DFT results

r²SCAN+rVV10 run on Sn5Cu5Sc4NaK2 (space group P3m1) finished: cell volume V (17 atoms) = 435.7 Å³
DFT (r2SCAN) run on Al5PdFe4 (space group P4/mmm) finished: cell volume = 126.9 Å³, number of atoms in the cell = 10, volume per atom = 12.69 Å³
r²SCAN+rVV10 run on diaspore-type ScO2H finished: volume of the unit cell (16 atoms) = 156.5 Å³
PBE+U run on CoAgAsO4 (space group P21/c) finished: volume of the conventional unit cell (28 atoms) = 443.0 Å³, volume per atom = 15.82 Å³
r²SCAN+D3(BJ) run on TiHf3S2Se6 (space group C2/m) finished: volume of the unit cell = 571.9 Å³, number of formula units Z = 2
r²SCAN+U run on NiCuF6 (space group R32) finished: volume of the conventional unit cell (hexagonal axes) = 524.2 Å³, number of atoms in the cell = 48, volume per atom = 10.92 Å³
r²SCAN+rVV10 run on AuRbSe2 (space group Immm) finished: unit cell volume (Z = 2) = 228.4 Å³, volume per atom = 28.55 Å³
r²SCAN+rVV10 run on Bi2PtCs2 (space group Cmcm) finished: unit cell volume (20 atoms) = 793.8 Å³
r²SCANh run on Ca3Ag8PtV16O48 (space group P4) finished: cell volume V (Z = 1) = 1075 Å³
DFT (LDA) run on Au2Hf (space group I4/mmm) finished: cell volume V = 105.1 Å³, number of formula units Z = 2
SevenNet-l3i5+D3(BJ) (machine-learned potential) run on ZnCdAl2Cl8 (space group P1) finished: unit cell volume = 329.1 Å³, number of formula units Z = 1
DFT (r2SCAN) run on MnPd6Ge (space group P4/mmm) finished: cell volume = 118.6 Å³, number of formula units Z = 1